Ag2FeSiS4 in Pc, No. 7; r2SCAN meta-GGA; total magnetic moment 0.00 μB/formula unit
HfIr3B in Pm-3m, No. 221; r2SCAN meta-GGA; magnetic moment per formula unit 0.00 μB
CaO in F-43m; r2SCAN meta-GGA; magnetic moment 0.00 μB per formula unit
TaVO5 in P4/n, No. 85; r²SCAN+U; net magnetic moment 0.00 μB/formula unit
Sr2BiInO6 in P21/c; r²SCAN+rVV10; magnetic moment 0.00 μB per formula unit
HfPt2 in I4/mmm, No. 139; r2SCAN meta-GGA; net magnetic moment per formula unit 0.00 μB
Cs2LiBiBr6 in Fm-3m, No. 225; HSEsol; total magnetic moment 0.00 μB per formula unit
Mn4Rh6O19 in P-1, No. 2; r2SCAN meta-GGA (remark: the magnetic order is undecided); magnetic moment 8.00 μB per formula unit